Simulation summary

We ran MACE-MPA-0 (machine-learned potential) on Ti5Ir4Al in P4/mmm and found that its volume of the conventional unit cell (Z = 1) is 152.1 Å³. When YTaN2O in Pmc21 is calculated with AM05, the unit cell volume is 124.5 Å³, the number of formula units Z is 2 and the volume per atom is 12.45 Å³. When monoclinic Hf2Ge2Te5Se in Cm is calculated with r²SCAN+rVV10, the conventional cell volume is 594.4 Å³ and the number of formula units Z is 2. We ran HSE12 on cubic AlZnCuSc in F-43m and found that its unit cell volume is 249.4 Å³, its number of atoms in the cell is 16 and its volume per atom is 15.59 Å³. When rhombohedral AlTlSiO4 in R3c is calculated with r²SCAN, the unit cell volume (hexagonal axes) is 2187 Å³ and the number of atoms in the cell is 126. When rhombohedral Al3InSb2As2 in R3m is calculated with r²SCAN+D3(BJ), the unit cell volume (hexagonal axes) is 650.1 Å³ and the number of atoms in the cell is 24. When G-phase Co16Nb6Ge7 is calculated with PBE, the cell volume is 1476 Å³ and the number of formula units Z is 4. When monoclinic W4S3Se5 in Pm is calculated with PET-MAD-S 1.6+D3(BJ) (machine-learned potential), the volume of the unit cell (12 atoms) is 236.2 Å³. When trigonal PdMn2Rb3Cl9 in P-3m1 is calculated with r²SCAN+U+rVV10, the unit cell volume is 374.2 Å³ and the number of atoms in the cell is 15. We ran r²SCAN+D3(BJ) on cubic ZnCsSb in F-43m and found that its conventional cell volume (12 atoms) is 412.6 Å³ and its volume per atom is 34.38 Å³. We ran PBE+D3(BJ) on monoclinic NbLaS4 in Cm and found that its cell volume (12 atoms) is 270.3 Å³ and its volume per atom is 22.52 Å³. When orthorhombic Zn3La2Si in Fmmm is calculated with r²SCAN, the cell volume (48 atoms) is 1092 Å³. We ran PET-OMat-S (machine-learned potential) on tetragonal Al4Ni2RhIr in P4/mmm and found that its volume of the unit cell (8 atoms) is 102.9 Å³ and its volume per atom is 12.86 Å³. We ran SCAN+rVV10 on monoclinic ThZnLi2Te4 in P2/m and found that its volume of the unit cell is 222.7 Å³ and its number of atoms in the cell is 8. When orthorhombic Ga4CoTh in Cmcm is calculated with r²SCAN+SOC, the unit cell volume (24 atoms) is 423.1 Å³. When trigonal WNiSe2Cl2 in P3m1 is calculated with r²SCAN+rVV10, the cell volume (6 atoms) is 121.1 Å³ and the volume per atom is 20.19 Å³.